Calculated properties

Task: estimate the GGA-PBEsol result for BaSb8Zn [No. 129].
Answer: magnetic moment 0.00 μB/formula unit

Q: What does r2SCAN+rVV10 give for BClF4O2 [No. 9]?
A: The net magnetic moment is 0.00 μB per formula unit.

Q: What does r²SCAN give for BeSi2Ta2 [No. 127]?
A: The magnetic moment is 0.00 μB/formula unit.

Q: What does r²SCAN give for Ca3TeSe2 [Cmcm]?
A: The magnetic moment is 0.00 μB per formula unit.

Task: estimate the r2SCAN+rVV10 result for KMnAs [P4/nmm].
Answer: total spin moment per formula unit 0.00 μB

Task: estimate the r²SCAN result for AlFeSm [No. 38] (remark: 4f moments left out).
Answer: total spin moment 0.00 μB per formula unit

Task: estimate the GGA-PBEsol result for ErNbC2 [R-3m] (remark: another spin order may be lower).
Answer: total magnetic moment per formula unit 2.77 μB

Q: What does LAK give for Ni2OSe [No. 123] (remark: doubtful; another spin order may be lower)?
A: The net moment is 3.57 μB/formula unit.

Q: What does r²SCAN give for GeO4Th [No. 180]?
A: The total spin moment is 0.00 μB/formula unit.

Q: What does LAK give for Heusler InMnPd2?
A: The total magnetic moment is 4.43 μB/formula unit.

Q: What does r²SCAN give for NTi2Zn [No. 166]?
A: The total magnetic moment is 0.00 μB per formula unit.

Q: What does r2SCAN+U give for Na2Sr2NpO6 [C2/m]?
A: The magnetic moment per formula unit is 1.00 μB.

Q: What does r²SCAN give for AlNiTb [No. 189] (remark: 4f moments left out)?
A: The total magnetic moment is 0.00 μB per formula unit.

Task: estimate the r2SCAN+SOC result for CrHfN4VZr [No. 25] (remark: another spin order may be lower).
Answer: net moment 4.73 μB/formula unit

Task: estimate the GGA-PBE result for Be3B [P-3m1].
Answer: magnetic moment per formula unit 0.00 μB

Task: estimate the r²SCAN result for MnN2Ti2 [No. 129].
Answer: net moment per formula unit 0.00 μB

Q: What does rev-vdW-DF2 give for AsPt11S24 [No. 148]?
A: The magnetic moment is 0.00 μB per formula unit.

Task: estimate the r²SCAN result for TiSn2O6 [P42/mnm].
Answer: magnetic moment 0.00 μB per formula unit

Task: estimate the PBE+U result for SrCr3O6 [C2/m] (remark: another spin order may be lower).
Answer: total magnetic moment per formula unit 8.0 μB

Q: What does r2SCAN+rVV10 give for BaGa2Te4 [Cccm]?
A: The total magnetic moment is 0.00 μB/formula unit.

Task: estimate the r²SCAN result for Ag23As7HgO32S [No. 5].
Answer: total spin moment 0.00 μB per formula unit

Task: estimate the GGA-PBEsol result for Ba2CaRuSe6 [I4/m].
Answer: net moment per formula unit 0.26 μB

Task: estimate the r²SCAN result for AsO3Sc [No. 161].
Answer: magnetic moment 0.00 μB per formula unit

Task: estimate the r²SCAN result for GaInO3 II.
Answer: magnetic moment 0.00 μB per formula unit